Simulation summary

[r²SCAN+U] tavorite-type Fe(SO4)F (P-1): elastic stiffness constant C44 = 46.4 GPa, elastic stiffness constant C55 = 52.0 GPa, elastic stiffness constant C66 = 17.2 GPa, elastic stiffness constant C14 = 2.9 GPa, elastic stiffness constant C15 = -16.6 GPa, elastic stiffness constant C16 = -20.6 GPa